Computed values

compound	space group	theory	result
MnTaO$_{4}$	P2/c, no. 13	PBE	unit cell volume 134.0 Å³; number of atoms in the cell 12; volume per atom 11.17 Å³
V$_{4}$Pt	R$\bar{3}$m, no. 166	PBEsol	unit cell volume (hexagonal axes) 197.8 Å³; number of atoms in the cell 15
Fe(SeO$_{4}$)F	C2/c, no. 15	r2SCAN+U	unit cell volume 360.4 Å³; number of atoms in the cell 28
SrLa2Mn2O7	I4mm	r2SCAN+U	unit cell volume (24 atoms) 309.4 Å³